DFT results

compound  symmetry  case  functional  remark  result
monoclinic ZrO2  P21/c  Cl on O's site next to Y on Zr's site  HSE  -  metastable (4+/3+) CTL above the VBM 0.51 eV; metastable (4+/3+) CTL below the CBM 4.69 eV; metastable (+/0) CTL above the VBM 0.57 eV; metastable (+/0) CTL below the CBM 4.64 eV
sinoite (Si2N2O)  -  (V_O–V_O) defect complex  r²SCAN  -  metastable (3+/2+) CTL above the VBM -0.54 eV; metastable (2+/+) CTL above the VBM 0.83 eV; metastable (+/0) CTL above the VBM 0.39 eV
monoclinic HfO2  -  (Cu_i–In_Hf) defect complex  r²SCAN  -  metastable (0/-) CTL above the VBM 4.38 eV
InGaZnO4  P2/m  Sn on Ga's site next to a vacancy of O, an ordered alloy  HSE  -  metastable (3+/2+) CTL above the VBM 1.24 eV; metastable (3+/2+) CTL below the CBM 1.75 eV; metastable (2+/+) CTL above the VBM 0.97 eV; metastable (2+/+) CTL below the CBM 2.01 eV
alpha-Al2O3  R-3c  N on O's site next to interstitial H  HSE  N_O–H_i(+4) may not be converged; the host may rearrange around N_O–H_i(+4)  metastable (4+/3+) CTL above the VBM 0.63 eV; metastable (4+/3+) CTL below the CBM 7.48 eV
w-AlN  -  (O_N–O_N) defect complex  HSE  -  metastable (2+/+) CTL above the VBM 4.37 eV; metastable (2+/+) CTL below the CBM 1.23 eV; metastable (+/0) CTL above the VBM 4.15 eV; metastable (+/0) CTL below the CBM 1.45 eV; metastable (0/-) CTL above the VBM 5.48 eV; metastable (0/-) CTL below the CBM 0.12 eV
cubic Y2O3  -  (N_O–F_O) defect complex  r²SCAN  F_O–N_O(+5) may not be converged  metastable (5+/4+) CTL above the VBM 0.13 eV
rutile TiO2  P42/mnm  (Mg_Ti–Ga_Ti) defect complex  r²SCAN  sensitive to the host's soft mode; Ga_Ti–Mg_Ti(0) may not be converged  metastable (0/-) CTL above the VBM -0.21 eV
wurtzite GaN  P63mc  (F_N–As_N) defect complex  HSE  -  metastable (2+/+) CTL above the VBM 2.46 eV; metastable (2+/+) CTL below the CBM 0.74 eV; metastable (+/0) CTL above the VBM 1.95 eV; metastable (+/0) CTL below the CBM 1.24 eV
zincblende GaAs  F-43m  (V_As–Be_Ga) defect complex  HSE  the host may rearrange around Be_Ga–v_As(-2)  metastable (-/2-) CTL above the VBM 1.11 eV; metastable (-/2-) CTL below the CBM 0.23 eV
beta-Si3N4  P63/m  C on Si's site next to P on Si's site  HSE  C_Si–P_Si(-5) can rearrange into a lower defect; C_Si–P_Si(-5) has rearranged away from the named sites; the host may rearrange around C_Si–P_Si(-5); C_Si–P_Si(-5) may not be converged; some electrons of C_Si–P_Si(-5) may be the host's own  metastable (4-/5-) CTL above the VBM 4.58 eV; metastable (4-/5-) CTL below the CBM 1.20 eV
cubic ZnSe  -  (H_i–In_Zn) defect complex  HSE  -  metastable (2+/+) CTL above the VBM 1.57 eV; metastable (2+/+) CTL below the CBM 0.84 eV; metastable (+/0) CTL above the VBM 0.54 eV; metastable (+/0) CTL below the CBM 1.87 eV